Computed values

Q: What does r2SCAN give for Cs2HgZn2GeTe6 [C2/c]?
A: The total spin moment per formula unit is 0.00 μB.

Task: estimate the r2SCAN+rVV10 result for B3 calcium selenide.
Answer: magnetic moment per formula unit 0.00 μB

Q: What does r2SCAN give for CoGa2Se4 [I-42m]?
A: The net magnetic moment is 0.00 μB/formula unit.

Task: estimate the r2SCAN result for Na2HfSi2O7 [P-1].
Answer: magnetic moment 0.00 μB per formula unit

Q: What does r2SCAN give for Hf4GaN2 [Cmcm]?
A: The net moment is 0.00 μB per formula unit.

Q: What does r2SCAN+U give for gillespite-type BaCrSi4O10?
A: The magnetic moment is 0.00 μB per formula unit.

Q: What does r2SCAN give for HfTi2Ge [P4_2/n]?
A: The magnetic moment is 0.00 μB/formula unit.

Q: What does OFR2 give for MgVO3 [Cmcm] (remark: other calculations of this phase find no net moment)?
A: The magnetic moment is 1.0 μB/formula unit.

Q: What does r2SCAN+U give for LiCo2O4 [P2/m]?
A: The magnetic moment is 0.00 μB/formula unit.

Task: estimate the r2SCAN result for Hg12Sb [Im-3].
Answer: magnetic moment per formula unit 0.00 μB

Q: What does HSE06 give for Zn2TaN3 [Cmc2_1]?
A: The net magnetic moment per formula unit is 0.00 μB.

Task: estimate the r2SCAN result for CaScRh2 [P4/mmm].
Answer: magnetic moment per formula unit 0.00 μB

Task: estimate the PBEsol+SOC result for MnCoIn [I4mm] (remark: another spin order may be lower).
Answer: magnetic moment 4.89 μB per formula unit

Q: What does r2SCAN give for RaCa2O3 [P-3m1]?
A: The magnetic moment is 0.00 μB per formula unit.

Task: estimate the PBE result for double perovskite Ba2LuRuO6.
Answer: magnetic moment 0.00 μB/formula unit

Q: What does r2SCAN give for Bi2Ni2S5 [C2/m]?
A: The magnetic moment is 0.00 μB/formula unit.

Q: What does r2SCAN+D3 give for PtRhTe3 [P6_3mc]?
A: The total spin moment per formula unit is 0.00 μB.

Task: estimate the r2SCAN result for VNbO4 [Cmmm] (remark: other calculations of this phase find no net moment).
Answer: magnetic moment 1.97 μB/formula unit

Task: estimate the r2SCAN result for Sr2Ti2As2OF2 [I4/mmm].
Answer: total magnetic moment 0.00 μB/formula unit

Task: estimate the vdW-DF-cx result for hexagonal GST-147 [P-3m1].
Answer: net magnetic moment 0.00 μB/formula unit

Q: What does r2SCAN+rVV10 give for Y2Cu3As4 [P2_1/m]?
A: The net moment is 0.00 μB per formula unit.

Q: What does r2SCAN give for PbHg2F6 [P321]?
A: The net magnetic moment is 0.00 μB/formula unit.

Task: estimate the r2SCAN result for NaBiTe2 [R-3m].
Answer: total magnetic moment 0.00 μB per formula unit

Task: estimate the r2SCANh result for magnesium silicon nitride (MgSiN2) [Pmc2_1].
Answer: net moment per formula unit 0.00 μB